Computed values

formula, symmetry, system, functional, remark, result, experimental value
orthorhombic LiCrO2, Cmc2_1, -, r²SCAN, -, formation energy -2.40 eV per atom, -
KScO2, R-3m, -, PBE0, -, calculated smallest direct gap 6.659 eV, -
orthorhombic AgPO3, C222_1, spin polarisation off, r²SCAN+rVV10, -, formation energy -1.69 eV per atom, -
hexagonal CaGaSi, P6_3/mmc, -, "r²SCAN, from the optical spectrum", -, plasma energy of the free electrons 4.47 eV, -
fcc Pt, -, "(001) biaxial strain, ε = +1.2%", GGA-PBEsol, -, resistivity from phonons at 300 K (in the basal plane) 8.506 μΩ cm; resistivity from phonons at 300 K (along c) 8.721 μΩ cm; electron-phonon coupling constant λ 0.573; electrons' mean free path at 300 K 5.614 nm, "unstrained Pt (Fm-3m): resistivity = 10.6 μΩ cm (bulk), resistivity = 10 μΩ cm (293 K), electron–phonon coupling constant = 0.6 (empirical, from tunnelling, Tc and specific heat)"
monoclinic NaY2InTe4, C2/m, -, HSEsol, -, formation energy -1.34 eV per atom, -
orthorhombic CaCuO2, Cmmm, -, r²SCAN, -, net magnetic moment 0.00 μB per atom, -
RbLiSiF6, F-43m, -, r²SCAN, -, net magnetic moment 0.00 μB per atom, -
tetragonal Nb2Zr2CN, P4mm, -, GGA-PBEsol, -, "resistivity times mean free path, ρλ (in the basal plane) 9.139 10⁻¹⁶ Ω m²; resistivity times mean free path, ρλ (along c) 25.52 10⁻¹⁶ Ω m²; Poisson's ratio (Hill average) 0.310; longitudinal speed of sound in a polycrystal 6.460 km/s; transverse speed of sound in a polycrystal 3.389 km/s; elastic Debye temperature 460.1 K", -
monoclinic Rb2Si3B2O10, Cc, F at the O position (FO), "r²SCAN, against HSE06's band edges", -, "dopant donor level below the conduction-band bottom 0.86 eV; defect's acceptor level, above the valence-band top 5.85 eV; defect's deepest level, from the nearer band edge 0.86 eV", -
2H-SiC, P63mc, -2.25% biaxial strain in the (10-10) plane, GGA-PBE, -, lowest optical phonon at the zone centre (negative if imaginary) 256.6 cm⁻¹, -
Ag3Cu3Sn2, Pmm2, +0.75% biaxial strain in the (001) plane, PW91, -, density of states within about 0.2 eV of the Fermi level 0.256 states/eV per atom, -
Hf2N2IBr, -, two-dimensional (2D) nanosheet, PBE+D3(BJ), doubtful, ionization potential 5.30 eV, -
Ti4Mo2CN, P-3m1, -, rSCAN, doubtful: it includes the strain energy of another functional's geometry, formation energy -0.70 eV per atom, -
beta-quartz SiO2, -, "+1.5% biaxial strain parallel to (0001), zero out-of-plane strain", GGA-PBE, -, "energy relative to the unstrained cell 5.088 meV/atom; mean in-plane stress, positive in tension 4.119 GPa", -
wurtzite HgTe, P6_3mc, -, GGA-PBEsol, -, density 7.867 g/cm³; mean distance to the nearest neighbour 2.821 Å; lattice constant a 4.602 Å; lattice constant c 7.553 Å; mean distance from the Hg site to its 4 nearest neighbours 2.823 Å, "HgTe (cubic, F-43m): density = 8120 kg/m³"